Calculated properties

Co2NbSi2 (I4/mmm, tetragonal) | HSE12s | frequency of the lowest Γ-point optical mode (negative values denote imaginary frequencies) 151.3 cm-1
Sc2ZrPdCu2Al3 (Amm2) | PET-OMat-S (machine-learned potential) | frequency of the lowest Γ-point optical mode (negative values denote imaginary frequencies) 116.9 cm-1
NaCaLaBr6 (P3, trigonal), -2.25% biaxial strain in the (11-20) plane | GGA-PBEsol | frequency of the lowest Γ-point optical mode (negative values denote imaginary frequencies) 41.11 cm-1 | ⟨ε_∞⟩ 4.340 | mean long-wavelength refractive index 2.083
BaPt3 (R-3m, rhombohedral) | HSE | frequency of the lowest Γ-point optical mode (negative values denote imaginary frequencies) 18.94 cm-1
TaPdGe2 (P4/nmm) | GGA-PBEsol | frequency of the lowest Γ-point optical mode (negative values denote imaginary frequencies) 81.28 cm-1 | phonon-limited in-plane resistivity ρ_ab at room temperature 43.05 micro-ohm cm | 300 K lattice-scattering resistivity along c 101.6 micro-ohm cm | electron-phonon interaction constant lambda 0.446 | electron mean free path λ (300 K) 5.073 nm
Au2AgZn (Pm) | PET-OMAD-S (machine-learned potential) | frequency of the lowest Γ-point optical mode (negative values denote imaginary frequencies) 26.41 cm-1
SrTiGe (P4/nmm, tetragonal), on the lattice of SrMnGe | SevenNet-0 (machine-learned potential) | frequency of the lowest Γ-point optical mode (negative values denote imaginary frequencies) 56.79 cm-1
KInSTe (Cc) | MACE-MPA-0 (machine-learned potential) | frequency of the lowest Γ-point optical mode (negative values denote imaginary frequencies) 40.69 cm-1